Calculated properties

We ran r2SCAN meta-GGA on Ni5RhCu2 in Immm and found that its cell volume is 179.8 Å³ and its number of formula units Z is 2.

We ran DFT (PBEsol) on Nb3Sb in Pm-3n and found that its cell volume is 143.6 Å³ and its number of formula units Z is 2.